r2SCAN meta-GGA gives Sr3Tl2Pb (space group Cmmm) a Fermi-level DOS including spin-orbit effects of 0.46 per eV per atom.
r2SCAN+rVV10 with HSE06 band edges gives Br on Se's site in SiSe2 (space group I-42d) an unpaired electron count at charge +1 of 0.00, an unpaired electron count at charge 0 of 1 and an unpaired electron count at charge -1 of 0.00.